Simulation summary

Calculations on triclinic MgV4O8 (P-1) with r2SCAN+U (remark: the magnetic order is undecided) yield a net moment per formula unit of 0.00 μB. With r2SCAN+rVV10, we obtain for orthorhombic Ca3PtAs2 (Pnma) a net moment per formula unit of 0.00 μB. Calculations on hexagonal lutetium manganite (P63cm) with B3LYP yield a net moment per formula unit of 1.33 μB. With PBEsol, we obtain for tetragonal Sc2Hg4Zn (P4/mmm) (remark: the magnetic order is undecided) a net moment per formula unit of 0.62 μB. Calculations on Bi2Cd2O7 (Fd-3m) with r2SCAN yield a net moment per formula unit of 0.00 μB. Calculations on monoclinic zirconium pyroarsenate (P21) with r2SCAN yield a net moment per formula unit of 0.00 μB. With r2SCAN, we obtain for TmCrO3 (Pnma) (remark: 4f moments left out) a net moment per formula unit of 0.00 μB. Calculations on triclinic KAg2RuBr8 (P-1) with r2SCAN+rVV10 yield a net moment per formula unit of 0.00 μB. With r2SCAN+rVV10, we obtain for triclinic C14H10Cl4FeO2S7 (P-1) (remark: other calculations of this phase find no net moment) a net moment per formula unit of 5.00 μB. Calculations on tetragonal Hf2VAl (P4/mmm) with PBEsol yield a net moment per formula unit of 0.48 μB. With r2SCAN, we obtain for Y3NiHfN5 (R3m) (remark: the magnetic order is undecided) a net moment per formula unit of 2.0 μB. Calculations on rhombohedral Cu4Ga3Ge (R3) with r2SCAN yield a net moment per formula unit of 0.00 μB. With HSE06, we obtain for monoclinic Cu2HgSnSe3S (Cm) a net moment per formula unit of 0.00 μB. With r2SCAN+U+rVV10, we obtain for monoclinic AgVNO5 (C2/m) a net moment per formula unit of 0.00 μB. With PBE+U, we obtain for orthorhombic Gd2Rh3Si5 (Ibam) a net moment per formula unit of 0.00 μB. Calculations on rhombohedral Ti4Ag9C3 (R-3m) with PBEsol yield a net moment per formula unit of 0.00 μB. With PBEsol+SOC, we obtain for inverse Heusler Mn2CoAl (F-43m) (remark: doubtful) a net moment per formula unit of 2.00 μB. Calculations on monoclinic BaHf3Ti6C6O6 (C2/m) with r2SCAN yield a net moment per formula unit of 0.00 μB. Calculations on L21 VRu2Si with r2SCAN+SOC (remark: not the ground state) yield a net moment per formula unit of 1.0 μB. With HSE06, we obtain for L21 NbCo2Al a net moment per formula unit of 2.00 μB. Calculations on monoclinic lithium disilicate (C2) with r2SCAN yield a net moment per formula unit of 0.00 μB. Calculations on ilmenite-type lithium niobate (R-3) with optB86b-vdW yield a net moment per formula unit of 0.00 μB. Calculations on K2VMnF6 (Fm-3m) with HLE16 yield a net moment per formula unit of 2.0 μB. With PBEsol, we obtain for Fe2Ni2N (P4/mmm) a net moment per formula unit of 6.26 μB. Calculations on rhombohedral Zr2Ni2Be15 (R-3m) with r2SCAN yield a net moment per formula unit of 0.00 μB. With r2SCAN, we obtain for tetragonal lanthanum oxytelluride (I4/mmm) a net moment per formula unit of 0.00 μB. With HSE06, we obtain for cubic Fe4Ir4Mn4AlGa3 (P-43m) (remark: another spin order may be lower) a net moment per formula unit of 31.22 μB. Calculations on Na2CrMoO4 (P2/m) with r2SCAN+U yield a net moment per formula unit of 0.00 μB. Calculations on tetragonal V5Fe10Ga4Si (I4/m) with r2SCAN yield a net moment per formula unit of 0.00 μB. With PBE, we obtain for monoclinic CrNiAs2Se6 (C2) (remark: another spin order may be lower) a net moment per formula unit of 1.99 μB. Calculations on CdPdCl6 (P-31c) with r2SCAN+rVV10 yield a net moment per formula unit of 0.00 μB. Calculations on Mg2Ta2Mo3N8 (Cmc21) with PBEsol yield a net moment per formula unit of 0.00 μB.